Computed values

Within r2SCAN+U, thallium yttrium copper fluoride (TlYCu2F8) (I422) is found to have an energy above the hull (EAH) of 38 meV/atom, a theoretical density of 5.51 g/cm³ and a heat of formation with spin-orbit effects included of -2.723 eV atom⁻¹.